Simulation summary

[DFT (r2SCAN)] BaLaFe₄O₇ (space group No. 82): cell volume per atom = 14.4 Å³ per atom
[r2SCAN+rVV10 shifted to the HSE06 gap] Cu₂PuBr₈ (space group No. 12): calculated E_onset − E_g = 0.14 eV, E_onset (direct absorption, α = 10/μm) = 1.55 eV, photovoltaic efficiency limit of a 0.5 μm film from direct optical transitions = 29.9 %
[DFT (PBEsol)] ScTi₂Ru₃ (space group No. 123), neutral Ti antisite on the Ru site (next to 6 Ru, 4 Sc and 4 Ti), 54-atom simulation cell, with respect to the elemental phases: ΔE_f = 1.94 eV
[r2SCAN+rVV10] Im-3m Ta(110) on F-43m InSb(110) (remark: this method failed a lab check: work of separation): work per unit area to separate the interface into two free surfaces = 2.37 J/m^2
[DFT (PBEsol)] MoCl₃ (space group No. 167) (remark: not the ground state; doubtful: two programs disagree under PBEsol): magnetic moment per atom = 0.75 μB per atom
[DFT (r2SCAN)] Sr₀.₆₂₅Ca₀.₃₇₅SnO₃ (space group No. 62), chemically disordered alloy: cell volume per atom = 12.9 Å³ per atom
[DFT (r2SCAN)] Nd₃NS₃ (space group No. 62), (100) surface: surface formation energy = 0.48 J/m^2
[r2SCAN+rVV10] Fddd TiSi₂(010) covered by P6₃/mmc Os(0001), lattice match 3: work per unit area to separate the interface into two free surfaces = 4.98 J/m^2, minimum distance across the interface d_min = 2.35 Å, contact potential difference (CPD) = 0.807 eV